Simulation summary

## As1 Ga3 In1 Sb3 (space group P3m1)
PBEsol results
cell volume V: 228.1 Å³
number of formula units Z: 1

## ZnGeO2 (space group R3m)
r2SCAN results
volume of the conventional unit cell (hexagonal axes, Z = 3): 153.6 Å³

## Co1 Rh1 Ta1 (space group P63/mmc)
MS-PBEl results
cell volume V: 81.55 Å³
number of atoms in the cell: 6

## NaCd4As3 (space group R-3m)
r2SCAN results
volume of the conventional unit cell (hexagonal axes, 24 atoms): 589.4 Å³

## Ga2 Te1 (space group P4/nmm)
r2SCAN+rVV10 results
unit cell volume (6 atoms): 141.7 Å³

## hexagonal cadmium(II) telluride
r2SCAN results
volume of the conventional unit cell: 141.1 Å³
number of formula units Z: 2

## Re1 S7 Te1 Ti3 (space group P3m1)
rVV10 results
volume of the conventional unit cell (12 atoms): 240.0 Å³

## Ag16In8Al8OSe31 (space group P1)
r2SCAN results
volume of the conventional unit cell: 1652 Å³
number of atoms in the cell: 64